DFT results

Cu2ZnSiSe2S2 in C2
functional: HSE06 with spin-orbit coupling where it matters, at 300 K
m*_DOS,e (HSE06): 0.21 m0